DFT results

| Compound | Space group | Method | Remark | Magnetic moment per formula unit [μB] |
|---|---|---|---|---|
| LaFeCoSi2 | I-4m2 | DFT (r2SCAN) | - | 0.00 |
| tetragonal rubidium tetracyanoborate | No. 88 | DFT (r2SCAN) | - | 0.00 |
| paraelectric lithium tantalate | - | DFT (r2SCAN) | - | 0.00 |
| TmAlO3 | Pnma | hybrid DFT (HSE06) | 4f moments left out | 0.00 |
| hexagonal Sr2CoTaO6 | No. 194 | DFT (r2SCAN) | - | 0.00 |
| hexagonal Ta3PTe3 | No. 176 | DFT (r2SCAN) | - | 0.00 |
| Au4MnCu | P2/m | hybrid DFT (HSE06) | another spin order may be lower | 4.62 |
| Co2SbTe2 | P63/mmc | r2SCAN+rVV10 | - | 0.00 |
| monoclinic Ru2FeNi | No. 12 | DFT-PBE | another spin order may be lower | 2.10 |
| MnSb2O6 | P-31m | LDA+U | other calculations of this phase find no net moment | 5.00 |
| Pt3C | P-3m1 | DFT (r2SCAN) | - | 0.00 |
| rhombohedral Th3WN6 | No. 166 | DFT (r2SCAN) | - | 0.00 |
| tetragonal FeNi5P | No. 123 | DFT (r2SCAN) | - | 0.00 |
| tetragonal Sr2CrTaO6 | No. 87 | DFT-PBE | - | 0.00 |
| B2O3 | Pna21 | DFT-PBE | - | 0.00 |
| tetragonal LiScFe2O4 | No. 123 | DFT-PBE | another spin order may be lower | 5.63 |
| orthorhombic NaCrTcO4 | No. 36 | r2SCAN+U | - | 0.00 |
| monoclinic aluminium phosphate | No. 6 | DFT (r2SCAN) | - | 0.00 |
| MgWO4 | F-43m | r2SCAN+U | - | 0.00 |
| Cs2Ba2PuO6 | C2/m | DFT (r2SCAN) | - | 2.00 |
| tetragonal chromium tantalate | No. 113 | DFT (r2SCAN) | - | 0.00 |
| ZrBi | P63/mmc | DFT (r2SCAN) | - | 0.00 |
| FeOCl-type titanium nitride bromide | - | r2SCAN+D4 | - | 0.00 |
| tetragonal CsRbIn2Te4 | No. 82 | HSE06+D3 | - | 0.00 |